First-principles data

Al$_{7}$Mg$_{2}$La$_{3}$ (space group R-3m)
functional: r2SCAN
mean Bader charge (La): 1.11 e
mean Bader charge (Mg): 1.40 e
mean Bader charge (Al): -0.88 e

Co$_{4}$GdB (space group P6/mmm)
functional: r2SCAN
mean Bader charge (Gd): 1.48 e
mean Bader charge (Co): -0.24 e
mean Bader charge (B): -0.52 e

Fe2O(PO4) (space group Pnma)
functional: r2SCAN+U
mean Bader charge (Fe): 1.75 e
mean Bader charge (P): 3.90 e
mean Bader charge (O): -1.48 e

AlZnAgLa (space group F-43m)
functional: r2SCAN
mean Bader charge (La): 1.33 e
mean Bader charge (Ag): -0.86 e
mean Bader charge (Zn): -0.55 e
mean Bader charge (Al): 0.08 e